We ran HSEsol on orthorhombic Rb2PtBrCl3 [Amm2, orthorhombic] and found that its calculated minimum direct band gap is 3.33 eV, its bandgap calculated with spin–orbit coupling (SOC) is 3.12 eV, its D_calc is 4.00 g/cm3 and its ΔE vs. competing phases is 1 meV atom⁻¹.

When monoclinic Li6Zr4S11 [C2/m, monoclinic] is calculated with r2SCAN, the formation energy from the elements is -1.7 eV atom⁻¹.